Calculated properties

crystal  symmetry  system  experiment  method  remark  result
InAsSe  Pnma, no. 62  holes  -  r²SCAN+SOC  The undoped crystal's own electrons and holes change the coefficient by 10 μV/K or more up to 10¹⁸ per cm³ at 900 K, and the second set's often at heavier doping and lower temperature too. Those values hang on the gap, and on giving electrons and holes the same relaxation time. r2SCAN usually makes a gap too narrow. HSE06 gives these bands a gap of 1.22 eV  maximum power factor divided by relaxation time at 300 K 13 ×10¹⁰ W/(m K² s); maximum power factor divided by relaxation time at 600 K 28 ×10¹⁰ W/(m K² s); maximum power factor divided by relaxation time at 900 K 37 ×10¹⁰ W/(m K² s)
In<sub>5</sub>Pd<sub>3</sub>Ba  Cmcm, no. 63  -  -  r²SCAN  -  calculated bandgap energy 0.00 eV
Pd<sub>2</sub>CuF<sub>11</sub>  Ibam, no. 72  -  -  r²SCAN+rVV10  -  vertical distance between the top and bottom atoms of a layer 4.21 angstrom; centre-to-centre layer separation in the crystal 5.34 angstrom; shortest interatomic distance between layers 2.56 angstrom
Hg<sub>2</sub>SO<sub>4</sub>  P2/c, no. 13  -  formation enthalpy -741.99 kJ/mol (298 K)  MACE-MPA-0+D3(BJ) (machine-learned potential)  -  formation energy per atom -1.15 eV per atom
ordered Cd<sub>0.25</sub>Hg<sub>0.75</sub>O  Pm, no. 6  -  -  HSE06+D3(BJ)  without LO-TO splitting  top zone-centre optical mode 619 cm-1
InZnPdRh  Pmmm, no. 47  -  -  r²SCAN  -  elastic constant C<sub>44</sub> 71.4 GPa; elastic constant C<sub>55</sub> 87.8 GPa; elastic constant C<sub>66</sub> 95.8 GPa
Ta8MoGa2Sn  P-3m1  (0001) surface  -  r²SCAN  -  surface energy 1.89 J/m^2
SiO<sub>2</sub> with a Pt overlayer  -  -  -  r²SCAN  a learned potential made the glass  effective work function 5.114 eV; vacuum work function of the separated metal slab 5.383 eV; unrelaxed work of adhesion 0.415 J/m^2
TaGe2 on GaP(110)  -  -  -  r²SCAN  -  interfacial energy 1.22 J/m^2
Ni<sub>5</sub>HfP<sub>4</sub>  Immm, no. 71  -  -  r²SCAN  -  ε<sub>2</sub>^inter(0.5 eV) 60; ε<sub>2</sub>^inter(0.75 eV) 30; ε<sub>2</sub>^inter(1 eV) 25; ε<sub>2</sub>^inter(1.25 eV) 21; ε<sub>2</sub>^inter(1.5 eV) 17; ε<sub>2</sub>^inter(2 eV) 17
PtMn<sub>3</sub>  P-4m2, no. 115  -  -  r²SCAN  -  √⟨u_c²⟩ of Mn at 298 K 0.074 angstrom; root mean square atomic displacement (Mn, ⊥ c, 298 K) 0.080 angstrom; √⟨u_c²⟩ of Pt at 298 K 0.070 angstrom; root mean square atomic displacement (Pt, ⊥ c, 298 K) 0.072 angstrom
SnZrO<sub>3</sub>  R-3, no. 148  holes  -  r²SCAN+SOC  -  Seebeck coefficient at 300 K and a carrier concentration of 1e+18 cm⁻³ 427 μV/K; Seebeck coefficient at 300 K and a carrier concentration of 1e+19 cm⁻³ 235 μV/K; Seebeck coefficient at 300 K and a carrier concentration of 1e+20 cm⁻³ 82 μV/K; Seebeck coefficient at 300 K and a carrier concentration of 1e+21 cm⁻³ 19 μV/K
Ga<sub>2</sub>MnS<sub>4</sub>  P-3m1, no. 164  -  -  HSE  not the ground state; doubtful: it includes the strain energy of another functional's geometry  formation energy per atom -0.90 eV per atom
alpha-SnF<sub>2</sub>  C2/c, no. 15  -  -  r²SCAN  -  total (electronic + ionic) dielectric constant 23.0
LaAlSn  I41md  -  -  r²SCAN  -  formation energy per atom -0.69 eV per atom
VMgO<sub>3</sub>  Cmcm, no. 63  under uniaxial strain of -3% in the [001] direction, other dimensions fixed  -  PET-OMat-S+D3(BJ) (machine-learned potential)  -  lowest optical-branch frequency at the BZ center (negative for an imaginary mode) 57.20 cm-1
Mo2TaNbC4  Pmm2  -  -  HSE  -  calculated bandgap energy 0.00 eV
Na2TlScI6  R3  -  -  r²SCAN+rVV10  -  E_above_hull 45 meV per atom; cohesive energy 3.02 eV per atom; mass density 4.57 g/cm^3; ΔE<sub>f</sub> with SOC -1.235 eV per atom
Sn3TeSe8  R-3m  Se vacancy, site 18h at 0.16 0.84 0.08, in the growth that favours it most  -  r²SCAN+rVV10 with HSE06 band edges  further charges may be stable  midgap formation energy 0.98 eV
BaAl4Se7  Pc  neutral Al vacancy (site 1 of 4), 24-atom cell, from the pure elements  -  vdW-DF-C09  doubtful: it includes the strain energy of another functional's geometry  E<sub>f</sub> 3.90 eV
NaNb6O15F  Amm2  -  -  r²SCAN  -  E_above_hull 54 meV per atom; cohesive energy 6.47 eV per atom; mass density 4.70 g/cm^3
Mo<sub>5</sub>Lu  P4/mmm, no. 123  -  -  LDA  -  D(E) averaged from about 0.2 eV below to about 0.2 eV above E<sub>F</sub> 0.744 states/eV per atom
amorphous zinc tin gallium indium oxide (Zn<sub>0.36</sub>Sn<sub>0.3</sub>Ga<sub>0.29</sub>In<sub>0.05</sub>O<sub>1.47</sub>)  -  -  -  r²SCAN with HSE06's shift  a learned potential made the glass  refractive index n at λ = 633 nm 2.020
Pd<sub>4</sub>NiSr<sub>2</sub>Ge<sub>3</sub>  P-4m2, no. 115  -  -  r²SCAN  -  net magnetic moment μ 0.00 μ_B/atom
Hg<sub>3</sub>Se<sub>2</sub>Te  Cc, no. 9  (010) surface plane, film thickness 20.0 Å  -  mBEEF  -  CBM depth below vacuum 5.30 eV
MoZnO<sub>4</sub>  P-1, no. 2  -  -  r²SCAN  -  valence-band separation E<sub>v1</sub> − E<sub>v2</sub> 0.01 eV
LaNa<sub>2</sub>O<sub>6</sub>I  R-3, no. 148  (11-20) in-plane biaxial strain of +2%  -  GGA-PBEsol  -  lowest optical-branch frequency at the BZ center (negative for an imaginary mode) 62.20 cm-1; orientationally averaged electronic relative permittivity ε<sub>r</sub>,∞ 3.735; isotropically averaged refractive index n(λ → ∞) 1.933
Am<sub>2</sub>FrCl<sub>8</sub>  C2/m, no. 12  -  -  r²SCAN+rVV10  -  average Bader volume of Fr 37.7 Å3; average Bader volume of Am 18.3 Å3; average Bader volume of Cl 27.7 Å3
tetragonal SnO  -  oxygen vacancy  -  HSE  -  metastable transition level ε(+2/+1) measured from the VBM 0.35 eV; metastable transition level ε(+2/+1) measured down from the CBM 0.26 eV; metastable transition level ε(+1/0) measured from the VBM 0.20 eV; metastable transition level ε(+1/0) measured down from the CBM 0.41 eV
GaZn<sub>2</sub>BaSi  I4mm, no. 107  -  -  r²SCAN  -  elastic shear modulus 42.3 GPa; Young's modulus 103 GPa; Poisson's ratio σ 0.22; mass density 5.76 g/cm^3; K 60.3 GPa; elastic anisotropy index Aᵁ 0.47
GaCo<sub>4</sub>  P-1, no. 2  -  -  r²SCAN  metallic, and in good metals electrons carry most of the heat  B/G ratio 2.75; longitudinal sound velocity 5.52 km s⁻¹; transverse sound velocity 2.73 km s⁻¹; Debye velocity 3.07 km s⁻¹; Debye temperature θ<sub>D</sub> 406 K; lower limit of lattice thermal conductivity 1.2 W/mK
GaInBa<sub>2</sub>Se<sub>5</sub>  Cmc2<sub>1</sub>, no. 36  -  -  r²SCAN+rVV10  -  largest phonon frequency in the Brillouin zone 282 cm-1; highest Γ-point LO phonon wavenumber 282 cm-1; average phonon wavenumber 122 cm-1; Debye characteristic temperature from the first moment of the phonon spectrum 234 K; widest gap in the phonon density of states 15 cm-1; phonon zero-point energy E<sub>ZP</sub> 22.7 meV per atom